We ran hybrid DFT (HSE06) on V4OF11 [P1] and found that its calculated energy gap is 2.76 eV.
When a (101̄1) slab of Ba₃Ga₂Al₃ [P6₃/mmc, hexagonal] (terminated by half a layer of Al over Ba) is calculated with DFT (r2SCAN), the electron work function is 2.06 eV.
We ran hybrid DFT (HSE06) on Tl₂Cu₃Br₈ [C2/m, monoclinic] and found that its magnitude of the largest Cu magnetic moment within atomic spheres is 0.57 μ_B and its magnitude of the largest Br magnetic moment within atomic spheres is 0.11 μ_B.
We ran DFT (PBEsol) on In₄As₂PSb [I4̄, tetragonal] (+2% biaxial strain in (001), no Poisson relaxation) and found that its calculated energy gap is 0.00 eV.
We ran r²SCAN with HSE06 band edges on Al incorporated on the Si sublattice (Al_Si) in titanite (CaTiSiO₅) [C2/c, monoclinic] and found that its unpaired-spin count for q = +2 is 1, its unpaired-spin count for q = +1 is 0.00, its unpaired-spin count for q = 0 is 1 and its unpaired-spin count for q = -1 is 0.00.
When NbMo [Pm3̄m, cubic] is calculated with DFT (r2SCAN), the interband imaginary permittivity ε″ at 3 eV is 21 and the interband imaginary permittivity ε″ at 5 eV is 21.
When F on O's site next to N on O's site in rhombohedral LaAlO3 [R-3c] is calculated with DFT (r2SCAN), the relative energy of the most stable configuration found at 3.57 Å separation (q = 0, closest pair set to zero) is 0.09 eV, the relative energy of the most stable configuration found at 4.03 Å separation (q = 0, closest pair set to zero) is 0.11 eV, the relative energy of the most stable configuration found at 4.56 Å separation (q = 0, closest pair set to zero) is 0.08 eV, the relative energy of the most stable configuration found at 4.74 Å separation (q = 0, closest pair set to zero) is 0.08 eV, the relative energy of the most stable configuration found at 4.93 Å separation (q = 0, closest pair set to zero) is 0.09 eV and the relative energy of the most stable configuration found at 5.36 Å separation (q = 0, closest pair set to zero) is 0.07 eV.
When B1 CsCl is calculated with SevenNet-0 (machine-learned potential), the elastic stiffness coefficient c11 is 18.15 GPa, the elastic stiffness coefficient c12 is 6.39 GPa and the elastic stiffness coefficient c44 is -3.50 GPa.